With r2SCAN, we obtain for SmPdSb$_{2}$ [P4/nmm] a cell volume V of 194.6 Å³ and a number of atoms in the cell of 8.
With r2SCAN+rVV10, we obtain for Li$_{2}$SiO$_{3}$ [Ama2] a unit-cell volume (24 atoms) of 281.3 Å³.
With r2SCAN+rVV10, we obtain for ilmenite NaSbO$_{3}$ [R$\bar{3}$] a cell volume (hexagonal axes, Z = 6) of 383.1 Å³.
With PBEsol, we obtain for CsCl-type NiAl a volume of the conventional unit cell of 23.46 Å³ and a number of atoms in the cell of 2.
With PBE+D3(BJ), we obtain for NbSnS$_{2}$Se$_{2}$ [P3m1] a conventional cell volume (Z = 1) of 127.9 Å³.
With r2SCAN+U+rVV10, we obtain for CoTcO$_{4}$Cl [P$\bar{1}$] a volume of the conventional unit cell of 214.2 Å³, a number of formula units Z of 2 and a volume per atom of 15.30 Å³.
With r2SCAN+rVV10, we obtain for ZrFe$_{4}$Pd [F$\bar{4}$3m] a volume of the conventional unit cell of 330.0 Å³ and a number of atoms in the cell of 24.
With PBE, we obtain for SbTe$_{4}$ [P4/mcc] a conventional cell volume of 338.6 Å³ and a number of atoms in the cell of 10.